According to r2SCAN+rVV10, Y2C2BrF (C2/m) has an in-plane averaged ω_p of 4.93 eV.